Calculated properties

Ta2WC3 (space group Immm) | r²SCAN | ΔE_f: -0.4 eV per atom
monoclinic RbMoBr₆ (space group C2/c, #15) | r2SCAN+U+rVV10 shifted to the HSE06 gap | refractive index in the long-wavelength limit: 2.65 | high-frequency dielectric constant: 7.05 | refractive index n (λ = 589 nm): 1.76 | birefringence in the long-wavelength limit: 0.762 | refractive-index anisotropy at 589 nm: 0.784 | photon energy at which the direct absorption coefficient reaches 1 μm⁻¹: 1.10 eV
orthorhombic CrWPt₈Pd₂ (space group Fmmm, #69) | HSE06 | calculated band gap: 0.0 eV
VGeO4 (space group I-4) | HISS | lowest zone-center optical phonon frequency (negative if imaginary): 127.4 1/cm